First-principles data

Formula & Symmetry & System & Theory & Remark & Result \\
\hline
θ-aluminum oxide & - & complex of a Mg substitutional on Al and the O vacancy & r²SCAN & - & metastable ε(0/+) − E_v 3.00 eV; metastable ε(−/0) − E_v 2.76 eV \\
ferroelectric orthorhombic hafnia & - & complex of a Mg substitutional on Hf and a Sr substitutional on Hf & HSE & - & metastable ε(4−/3−) − E_v 1.92 eV; metastable E_c − ε(4−/3−) 4.17 eV \\
zinc selenide (ZnSe) & - & complex of a Cl substitutional on Se and the Se vacancy & HSE & the host may rearrange around Cl_Se–v_Se(+1) & metastable ε(+/2+) − E_v 0.47 eV; metastable E_c − ε(+/2+) 1.94 eV \\
zircon-type hafnium silicate & - & complex of a Ti substitutional on Hf and the Hf vacancy & r²SCAN & - & metastable ε(−/0) − E_v 0.92 eV; metastable ε(2−/−) − E_v 0.82 eV; metastable ε(3−/2−) − E_v 1.30 eV \\
zinc oxide (ZnO) & - & N substitutional on O & HSE & - & metastable ε(+/2+) − E_v 0.33 eV; metastable E_c − ε(+/2+) 2.20 eV; metastable ε(0/+) − E_v 0.35 eV; metastable E_c − ε(0/+) 2.18 eV \\
HZO (HfZrO4) & Pc & complex of a Ga substitutional on Hf and a Si substitutional on Hf, long-range-ordered alloy & HSE & some electrons of Ga_Hf–Si_Hf(-3) may be the host's own & metastable ε(3−/2−) − E_v 4.96 eV; metastable E_c − ε(3−/2−) 0.62 eV \\
A-type lanthana & - & complex of a Sr substitutional on La and the La vacancy & r²SCAN & - & metastable ε(4−/3−) − E_v 0.64 eV \\
IGZO (InGaZnO4) & P2/m & complex of the Ga vacancy and the H interstitial, long-range-ordered alloy & r²SCAN & the host may rearrange around v_Ga–H_i(0) & metastable ε(−/0) − E_v 0.32 eV \\
aluminum nitride (AlN) & - & complex of an O substitutional on N and the N vacancy & r²SCAN & - & metastable ε(2+/3+) − E_v -0.09 eV \\
β-Ga2O3 & C2/m & Li on Ga's site next to a vacancy of O & r²SCAN & - & metastable ε(2−/−) − E_v 2.01 eV \\
4H-silicon carbide & - & complex of a Ge substitutional on Si and the O interstitial & HSE & - & metastable ε(2−/−) − E_v 1.66 eV; metastable E_c − ε(2−/−) 1.48 eV \\
m-zirconium dioxide & - & complex of a N substitutional on O and the F interstitial & HSE & N_O–F_i(+6) can rearrange into a lower defect; the host may rearrange around N_O–F_i(+6); N_O–F_i(+6) may not be converged; N_O–F_i can rearrange into a lower defect & metastable ε(5+/6+) − E_v 0.76 eV; metastable E_c − ε(5+/6+) 4.45 eV \\